Computed values

With r²SCAN, we obtain for La2Rh3Ga5 in Ibam a maximum ρλ over the transport axes of 37.6 ×10⁻¹⁶ Ω m².
With r²SCAN, we obtain for Sr7Ag2Au2 in Imm2 a maximum ρλ over the transport axes of 35.5 ×10⁻¹⁶ Ω m².
Calculations on Ca3 Mg4 Sc1 in P4/mmm, #123 with r²SCAN yield a mean atomic volume of 29.1 Å3/atom.
Calculations on ScVSbO6 in C2/c with r²SCAN+U yield a shear elastic modulus of 89.6 GPa, a Young modulus of 230 GPa, a Poisson's ratio (μ) of 0.28, a D_calc of 5.13 g/cm^3, a bulk modulus −V(∂P/∂V) of 171 GPa and a universal anisotropic index of 0.27.
With GGA-PBEsol, we obtain for GaAl4N5 in R3m (at 4 GPa) (remark: without LO-TO splitting) a maximum zone-center phonon frequency (no LO-TO splitting) of 856 cm-1.
Calculations on In1 O1 Sc3 in Pm-3m, #221 with SevenNet-0 (machine-learned potential) yield a longitudinal wave velocity of the polycrystalline aggregate of 5.468 km s⁻¹, an isotropic aggregate VS of 2.842 km s⁻¹ and a Debye characteristic temperature from elastic data of 364.2 K.
With r²SCAN+rVV10, we obtain for C18H13NO in C2/c, #15 a shear elastic modulus of 4.2 GPa, a Young modulus of 11.3 GPa, a Poisson's ratio (μ) of 0.34, a D_calc of 1.41 g/cm^3, a bulk modulus −V(∂P/∂V) of 11.6 GPa and a universal anisotropic index of 6.9.
Calculations on In1 P1 Te4 in P-42c, #112 with r²SCAN+rVV10 yield a mean In Bader volume of 21.3 Å3, a mean P Bader volume of 20.8 Å3 and a mean Te Bader volume of 44.1 Å3.
With r²SCAN, we obtain for CsTa14Si14N35 in P-3 a total magnetic moment per atom of 0.00 μ_B/atom.
Calculations on a N substitutional on S in β-KBiS2 (at the allowed chemical potentials that minimize its formation energy) with r²SCAN+rVV10 with HSE06 band edges (remark: further charges may be stable) yield a midgap formation energy of 3.20 eV.
With r²SCAN+rVV10 with HSE06 band edges, we obtain for cubic InSb(100) with a hexagonal WC(10-10) overlayer (remark: this method failed a lab check: a barrier's change between two metals on one substrate) a Schottky barrier height for electrons of -0.06 eV and a Schottky barrier height for holes of 0.14 eV.
With r²SCAN+rVV10, we obtain for C7H5CuN4S in P2_1/c, #14 a minimum C–H interatomic distance of 1.08 angstrom, a closest N–N contact distance of 1.29 angstrom, a minimum C–N interatomic distance of 1.34 angstrom, a closest C–C contact distance of 1.39 angstrom, a minimum C–S interatomic distance of 1.71 angstrom and a minimum Cu–N interatomic distance of 1.96 angstrom.
With HSE, we obtain for Li2 O2 Pt1 in Immm, #71 a calculated direct band gap of 3.76 eV.
With PBEsol+SOC, we obtain for Al2 C2 Ta1 Ti3 in P3m1, #156 an electron-phonon coupling strength of 0.20, a Σλ_ν/λ for the three lowest phonon branches (ν = 1–3) of 21 %, a Tc of 0.00 K, an anisotropic Tc of 0.00 K, an electronic specific heat coefficient γ including electron-phonon enhancement of 8.5 mJ/(K² mol of formula units) and a N(EF) for both spins of 0.37 per eV per atom.
Calculations on MgZrRhAl in F-43m with r²SCAN yield a mean on-site interatomic force constant (IFC) for Mg of 123 N/m, a mean on-site interatomic force constant (IFC) for Zr of 210 N/m, a mean on-site interatomic force constant (IFC) for Rh of 117 N/m and a mean on-site interatomic force constant (IFC) for Al of 115 N/m.
With r²SCAN, we obtain for As1 N2 Sr2 in C2/m, #12 a C44 of 23.4 GPa, a C55 of 39.6 GPa, a C66 of 3.9 GPa, a C15 of -25.1 GPa, a C25 of 0.6 GPa and a C35 of -7.3 GPa.
With r²SCAN, we obtain for Co1 Fe3 Rh12 in P4/mmm, #123 a Bader partial charge averaged over Fe sites of 0.79 e, a Bader partial charge averaged over Co sites of 0.52 e and a Bader partial charge averaged over Rh sites of -0.24 e.
With PET-OMat-S+D3(BJ) (machine-learned potential), we obtain for Al1 Cu1 Hg2 S4 in I-42m, #121 a ΔHf of -0.52 eV/atom.
With GGA-PBEsol, we obtain for Ga1 S3 Sc1 Te1 Zn1 in P1, #1 a ΔHf of -0.91 eV/atom.
With HSE, we obtain for Cu1 Dy1 Pb1 in P6_3mc, #186 an intrinsic S at 300 K of -11 uV/K, an intrinsic S at 600 K of -20 uV/K and an intrinsic S at 900 K of -26 uV/K.
With r²SCAN+SOC, we obtain for Ba2 S6 Sc1 Ta1 in P2_1/c, #14 (remark: The undoped crystal's own electrons and holes change the coefficient by 10 μV/K or more up to 10¹⁹ per cm³ at 900 K, and the second set's often at heavier doping and lower temperature too. Those values, of which some even have their sign reversed, hang on the gap, and on giving electrons and holes the same relaxation time. r2SCAN usually makes a gap too narrow. HSE06 gives these bands a gap of 1.47 eV) an undoped electrical conductivity over relaxation time at 600 K of 0.00075 ×10¹⁸ per Ω m s and an undoped electrical conductivity over relaxation time at 900 K of 0.043 ×10¹⁸ per Ω m s.
Calculations on Sc1 Y2 in Cm, #8 with r²SCAN yield an electronic density of states at the Fermi level N(EF) of 0.86 per eV per atom.
Calculations on electrons in Cd1 Cu2 Ge1 S1 Se3 in Cm, #8 with r²SCAN+SOC (remark: The undoped crystal's own electrons and holes change the coefficient by 10 μV/K or more up to 10¹⁸ per cm³ at 600 K and up to 10¹⁹ at 900 K, and the second set's often at heavier doping and lower temperature too. Those values hang on the gap, and on giving electrons and holes the same relaxation time. r2SCAN usually makes a gap too narrow. HSE06 gives these bands a gap of 0.97 eV) yield a 300 K Seebeck coefficient when doped to 1e+18 carriers per cubic centimeter of -170 uV/K, a 300 K Seebeck coefficient when doped to 1e+19 carriers per cubic centimeter of -60 uV/K and a 300 K Seebeck coefficient when doped to 1e+20 carriers per cubic centimeter of -40 uV/K.
Calculations on Sr6AlRu2O12 in C2/m with r²SCAN yield an average phonon frequency of the Sr atoms of 139 cm-1, an average phonon frequency of the Al atoms of 377 cm-1, an average phonon frequency of the Ru atoms of 264 cm-1 and an average phonon frequency of the O atoms of 380 cm-1.
Calculations on Ga1 Ge1 O2 Sc2 in P4/mmm, #123 with GGA-PBEsol yield a bulk modulus B of 96 GPa.
With r²SCAN, we obtain for B2 Na2 O10 Te1 Tm2 in P2_1/c, #14 an rms vibrational amplitude of sodium along a single axis at T = 298 K of 0.126 angstrom, an rms vibrational amplitude of thulium along a single axis at T = 298 K of 0.064 angstrom, an rms vibrational amplitude of boron along a single axis at T = 298 K of 0.075 angstrom, an rms vibrational amplitude of tellurium along a single axis at T = 298 K of 0.059 angstrom and an rms vibrational amplitude of oxygen along a single axis at T = 298 K of 0.086 angstrom.
Calculations on Na1 O7 P2 Tm1 in C2, #5 with r²SCAN yield an electron effective mass in a direction tilted 16 degrees from the a axis of 0.48 m0, a b-axis electron effective mass of 0.50 m0 and an electron effective mass at 16° from the normal to the ab plane of 0.53 m0.
With r²SCAN, we obtain for Al1 Mg1 Sr1 in C2/m, #12 a C46 of 5.4 GPa.
With r²SCAN, we obtain for Ba1 Pd1 in P6_3/mmc, #194 an interband ε2 at 0.5 eV of 40, an interband ε2 at 0.75 eV of 24, an interband ε2 at 1 eV of 18, an interband ε2 at 1.25 eV of 11, an interband ε2 at 1.5 eV of 9.3 and an interband ε2 at 2 eV of 9.7.
With r²SCAN, we obtain for Na2 O4 Sn1 Zn1 in P2/m, #10 a minimum Sn–O interatomic distance of 2.05 angstrom, a minimum Zn–O interatomic distance of 2.14 angstrom and a minimum Na–O interatomic distance of 2.33 angstrom.
With HSE, we obtain for an As substitutional on Al in glassy Al0.25Hf0.125O0.625 (mean value for the sites sampled) (remark: this method failed its lab check; a learned potential made the glass) a trap level Et − Ev (2+/0) of 2.22 eV and a trap depth Ec − Et (2+/0) of 3.51 eV.
Calculations on Cu2 Pt5 Sn1 in Pbam, #55 with r²SCAN yield an EFG tensor eigenvalue Vzz for Cu of -1.57 ×10²¹ V/m², an EFG asymmetry parameter η at the Cu site of 0.98, a magnitude of the Cu quadrupole coupling constant of 8.33 MHz, a highest zero-field quadrupole resonance frequency of the Cu nuclei of 4.78 MHz, an EFG tensor eigenvalue Vzz for Sn of -9.60 ×10²¹ V/m² and an EFG asymmetry parameter η at the Sn site of 0.48.